Computed values

Crystal; Symmetry; Theory; Remark; Result
Sr2PbO4-type GeMn₂O₄; -; r2SCAN; not the ground state; "volume of the unit cell 144.4 Å³; number of atoms in the cell 14; volume per atom 10.32 Å³"
BeCu₁₂La; Fm3̄c; r2SCAN; -; "volume of the unit cell 1477 Å³; number of formula units Z 8; volume per atom 13.19 Å³"
Si2GeSn; P3m1; PET-OMAD-S (machine-learned potential); -; "volume of the unit cell 95.96 Å³; number of atoms in the cell 4"
O₃Sr; Aea2; r2SCAN; -; "volume of the unit cell (16 atoms) 228.0 Å³; volume per atom 14.25 Å³"
BaO₇Si₂Zr; C2; r2SCAN; -; "volume of the unit cell 296.8 Å³; number of atoms in the cell 22; volume per atom 13.49 Å³"
Heusler VMn2Al; Fm-3m; LDA; -; "volume of the unit cell 182.9 Å³; number of formula units Z 4"
CuO₃Ta; R3̄c; PBEsol; -; "volume of the unit cell (hexagonal axes, 30 atoms) 327.5 Å³; volume per atom 10.92 Å³"
S₂Sr₃Te; P3̄m1; PBEsol; -; "volume of the unit cell 176.9 Å³; number of atoms in the cell 6"
AlLi₅O₈Si₂; C2; r2SCAN+rVV10; -; "volume of the unit cell (Z = 2) 321.0 Å³; volume per atom 10.03 Å³"
Li₂O₃Sn; Cmc2₁; PBEsol; -; "volume of the unit cell 286.5 Å³; number of atoms in the cell 24; volume per atom 11.94 Å³"
B₄TcTh; Cmmm; r2SCAN; -; "volume of the unit cell 266.9 Å³; number of formula units Z 4; volume per atom 11.12 Å³"
As₂Mg₃MoS₂; P6₃/mmc; r2SCAN; -; "volume of the unit cell 284.6 Å³; number of formula units Z 2"